With DFT (r2SCAN), we obtain for Lu₃Ga₅O₁₂ garnet a static dielectric constant ε_0 of 13.
Calculations on a (010)-oriented surface of Y-Ga compound YGa (Cmcm) (top layer Y, then Ga) with DFT (r2SCAN) yield a mean tensile surface stress (τ_11 + τ_22)/2 of 1.0 N/m.
Calculations on Ti₅O (titanium oxide) (C2/c) with DFT (r2SCAN) yield a free-carrier plasma energy without interband screening of 2.03 eV, a lowest unscreened intraband plasma energy over electric-field directions of 1.58 eV, a first (lowest) plasmon energy of 9.14 eV, an opaque-surface solar absorptance α_sol of 43 %, a fraction of daylight transmitted by a 10-nm-thick film of 18 % and a hyperbolic bandwidth of 0.00 eV.
Calculations on Heusler Co₂MnSi (Fm3̄m) with DFT (r2SCAN) yield a Raman shift Δν̃ of the most intense peak of 274 cm-1.
Calculations on Ba₃CrN₄ (barium chromium nitride) (Pbca) with DFT (r2SCAN) yield an electron effective mass along [100] of 0.77 m0, an electron effective mass m_e* along the c direction of 0.91 m0 and an electron m* (∥ b) of 3.8 m0.
Calculations on Sr₃Si₂P₄ (C2/c) with r2SCAN with spin–orbit coupling (remark: The undoped crystal's own electrons and holes change the coefficient by 10 μV/K or more up to 10¹⁸ per cm³ at 900 K, and the second set's often at heavier doping and lower temperature too. Those values hang on the gap, and on giving electrons and holes the same relaxation time. r2SCAN usually makes a gap too narrow. HSE06 gives these bands a gap of 1.56 eV) yield an undoped Seebeck coefficient along the best-conducting direction at 600 K of -926 μV/K, an undoped Seebeck coefficient along the best-conducting direction at 900 K of -658 μV/K, a Seebeck coeff. (intrinsic, 2nd most conductive direction, 600 K) of -444 μV/K, a Seebeck coeff. (intrinsic, 2nd most conductive direction, 900 K) of -369 μV/K and a thermopower S at 900 K (undoped, direction of third-highest electrical conductivity) of -206 μV/K.
With DFT (r2SCAN), we obtain for a random alloy of Al₀.₇₃₃Ru₀.₂₆₇As (F4̄3m) an atomic volume of 22 Å³/atom.
Calculations on KPdAu3C6N6 (P312) with vdW-DF3-opt2 (remark: doubtful: it includes the strain energy of another functional's geometry) yield a formation energy of 0.3 eV/atom.
With DFT (r2SCAN), we obtain for diiron arsenide (P4/nmm) a maximum ρλ over the transport axes of 29.1 ×10⁻¹⁶ Ω m².
With r2SCAN+rVV10, we obtain for the Ca-In-Bi compound CaIn₄Bi₂ (P2₁/c) an average Bader volume of Ca of 15.9 Å³, an average Bader volume of In of 29.3 Å³ and an average Bader volume of Bi of 37.2 Å³.
Calculations on Mn₆CN₂ (P3̄1m) (P = 10 GPa) with DFT (r2SCAN) (remark: doubtful) yield a Hill shear modulus of 117.2 GPa, a polycrystalline Young's modulus (Hill) of 301.5 GPa, a C11 of 368.7 GPa, a C12 of 164.9 GPa, a C13 of 155.9 GPa and a C33 of 422.9 GPa.
With DFT (r2SCAN), we obtain for Nb₄GaC₂ (niobium gallium carbide) (R3̄m) an energy below which phonons contribute half of the electrical resistivity at 77 K of 16 meV.
Calculations on ordered Zr₀.₁₂₅Ti₀.₈₇₅N (Fm3̄m) with DFT (r2SCAN) yield a n(Zr 4d) per atom summed over filled states of 2.4, a Zr 4d-band center vs. E_F (occupied states) of -4.91 eV, a n(Ti 3d) per atom summed over filled states of 2.5, a Ti 3d-band center vs. E_F (occupied states) of -3.96 eV, a n(N 2p) per atom summed over filled states of 4.2 and a N 2p-band center vs. E_F (occupied states) of -5.48 eV.
Calculations on trigonal dititanium carbide (R3̄m) with DFT (r2SCAN) yield a density of states at the Fermi level of 0.67 per eV per atom.
Calculations on Ni2Cu (Cmcm) with DFT (r2SCAN) yield an atomic volume of 11 Å³/atom.
With SevenNet-l3i5 (machine-learned potential), we obtain for Cu2GeS2Te (Imm2) (+2% uniaxial strain along [010], other dimensions held) a wavenumber of the lowest-lying optical phonon at the Brillouin zone centre (negative if imaginary) of 65.30 cm-1.
With r2SCAN with spin–orbit coupling, we obtain for holes in strontium metatantalate (P4/mmm) a Seebeck coefficient (1e+18 cm⁻³ doping, 600 K) of 785 μV/K, a Seebeck coefficient (1e+19 cm⁻³ doping, 600 K) of 586 μV/K, a Seebeck coefficient (1e+20 cm⁻³ doping, 600 K) of 389 μV/K and a Seebeck coefficient (1e+21 cm⁻³ doping, 600 K) of 194 μV/K.
Calculations on cobalt antimonate (P3̄1m) (at a temperature of 300 K) with r2SCAN+U yield a κ_lat (a axis) of 14 W/m-K, a b-direction phonon thermal conductivity k_ph of 14 W/m-K and a c-axis lattice thermal conductivity of 9.3 W/m-K.
With DFT (r2SCAN), we obtain for the (100) surface of RbH2PO3 (P21/c) (ending in H over P, O, RbO and O, from the bulk band edges) a surface ionisation energy of 7.0 eV.
With hybrid DFT (HSE06), we obtain for Na₂SrNpBr₈ (sodium strontium neptunium bromide) (P2/m) a calculated band gap of 2.3 eV.
With DFT (r2SCAN), we obtain for a (112̄0)-oriented surface of SrRh₆Si₄ (strontium rhodium silicide) (P6̄m2) an E_vac − E_F of 4.2 eV.
With DFT (r2SCAN), we obtain for the Sc-Co-Pd compound Sc₂CoPd (P4/mmm) a lightness in the CIE L*a*b* color space of 70, a CIELAB a* of 4, a CIELAB b* of -6 and a CIELAB chroma of 8.
Calculations on LiZr2N3 (Cmcm) with DFT (r2SCAN) yield a phononic thermal conductivity κ_ph parallel to the crystallographic a axis at 300 K from the BTE at the r2SCAN level of 10.55 W/m-K, a lattice thermal cond. κ_latt ∥ b (T = 300 K, r2SCAN, Boltzmann eq.) of 10.12 W/m-K, a lattice thermal conductivity κ_L in the c direction at 300 K from the phonon BTE with the r2SCAN functional of 21.26 W/m-K, a mean free path above which phonons carry half of the heat at 300 K (Boltzmann transport, r²SCAN) of 77.3 nm, a r2SCAN-BTE orientationally averaged lattice thermal conductivity at 300 K in the isotopically pure limit of 14.23 W/m-K and a four-phonon scattering rate of heat-carrying phonons normalized to their total rate at 300 K (Boltzmann equation, r2SCAN functional) of 8.2 %.
Calculations on C9H12BrN3O4S (P-1) with r2SCAN+rVV10 yield a V_zz at the S nucleus of 6.62 ×10²¹ V/m², a η of the EFG at S of 0.53, an abs(C_Q) for S of 11.1 MHz, a maximum sulfur nuclear quadrupole resonance (NQR) frequency of 5.81 MHz, a V_zz at the Br nucleus of 76.1 ×10²¹ V/m² and a η of the EFG at Br of 0.15.
Calculations on PdAu5 (P2/m) with EAM (force field) yield an atomic volume of 17 Å³/atom.
Calculations on C24H12Cl4O8S8 (C2/m) with r2SCAN+rVV10 yield a splitting of the top two valence bands of 0.04 eV.
Calculations on NaInGa₂Cl₈ (sodium indium gallium chloride) (P3̄) with r2SCAN+rVV10 yield a splitting of the top two valence bands of 0.36 eV.
Calculations on C₂₀H₂₈N₄NiO₁₄ (P1̄) with r2SCAN+rVV10 yield a minimum Ni–O interatomic distance of 2.03 Å.
Calculations on a (110)-oriented surface of Sc₃SnN (scandium tin nitride) (Pm3̄m) with DFT (r2SCAN) yield a surface energy γ of 1.5 J/m2.
Calculations on a nitrogen-for-oxygen substitution in Ag₃In₂(PO₄)₃ (Ia3̄d) with r2SCAN, against HSE06's band edges yield an acceptor transition level relative to the valence band maximum of 2.16 eV and a depth of the deepest energy level introduced by nitrogen of 1.44 eV.
With DFT (r2SCAN), we obtain for the Hf-Co-Cu compound HfCoCu (Cmcm) (remark: metallic, and in good metals electrons carry most of the heat) a Pugh's ratio B/G of 2.78, a longitudinal sound velocity v_L of 4.70 km s⁻¹, a shear-wave speed c_s of 2.32 km s⁻¹, a Debye velocity of 2.60 km s⁻¹, a Debye temperature of 320 K and a minimum phonon thermal conductivity of 0.89 W/m-K.
Calculations on electrons in Sr5Se4S (I4/mmm) with HSE06 with spin–orbit coupling yield a Seebeck coefficient (1e+18 cm⁻³ doping, 600 K) of -576 μV/K, a Seebeck coefficient (1e+19 cm⁻³ doping, 600 K) of -379 μV/K, a Seebeck coefficient (1e+20 cm⁻³ doping, 600 K) of -191 μV/K and a Seebeck coefficient (1e+21 cm⁻³ doping, 600 K) of -58 μV/K.